Computed values

At the DFT (r2SCAN) level, BaAuGe3 (barium gold germanide) in I4mm, tetragonal shows a conventional cell volume (Z = 2) of 227.3 Å³ and a volume per atom of 22.73 Å³. At the DFT (r2SCAN) level, Y5AgAl4 in P4/mmm shows a volume of the conventional unit cell (10 atoms) of 235.4 Å³. According to MACE-MPA-0 (machine-learned potential), intermetallic IrRh2Fe3Pd2 in Fmmm, orthorhombic has a cell volume of 450.1 Å³ and a number of atoms in the cell of 32. According to DFT-PBEsol, Ti3Ta2NbGe4 (titanium tantalum niobium germanide) in Amm2, orthorhombic has a volume of the unit cell (Z = 2) of 317.5 Å³.